Formula & Symmetry & Method & Volume [Å³/atom] \\
\hline
orthorhombic CsLaCdS$_{3}$ & Cmcm, #63 & LDA & 28.6 \\
tetragonal Sc$_{2}$TiNbGe$_{2}$ & P$\bar{4}$m2, #115 & r2SCAN & 18.7 \\